Simulation summary

## hexagonal B6N5P [P-6m2]
rev-vdW-DF2 results
unit cell volume (Z = 1): 122.8 Å³
volume per atom: 10.24 Å³

## double perovskite YBa2SbO6
HSE06 hybrid DFT results
unit cell volume: 595.6 Å³
number of atoms in the cell: 40
volume per atom: 14.89 Å³

## NiAs-type PtSn [P63/mmc]
DFT (PBEsol) results
unit cell volume: 80.12 Å³
number of atoms in the cell: 4

## tetragonal CrCoMgO4 [P4_122]
r2SCAN meta-GGA results
unit cell volume: 282.5 Å³
number of atoms in the cell: 28
volume per atom: 10.09 Å³

## monoclinic Sn6AsP5 [Cm]
r2SCAN+rVV10 results
unit cell volume: 622.4 Å³
number of formula units Z: 2
volume per atom: 25.93 Å³

## trigonal VNbN2 [P3m1]
DFT (PBEsol) results
unit cell volume: 46.47 Å³
number of formula units Z: 1

## tetragonal Y3La2SbO8I2 [I4mm]
SevenNet-l3i5 (machine-learned potential) results
unit cell volume (32 atoms): 622.9 Å³

## monoclinic CoAlB3O8H [P2_1/m]
r2SCAN meta-GGA results
unit cell volume: 197.7 Å³
number of formula units Z: 2

## rhombohedral Ga7P2As4Sb [R3m]
r2SCAN+rVV10 results
unit cell volume (hexagonal axes, 42 atoms): 949.0 Å³
volume per atom: 22.60 Å³

## trigonal Mo2Ge [P-3m1]
DFT (PBEsol) results
unit cell volume: 45.19 Å³
number of formula units Z: 1
volume per atom: 15.06 Å³

## hexagonal AlGaSb2 [P6_3mc]
rev-vdW-DF2 results
unit cell volume: 225.2 Å³
number of formula units Z: 2

## Cu2SiS4 [I-42m]
SOGGA results
unit cell volume: 248.6 Å³
number of formula units Z: 2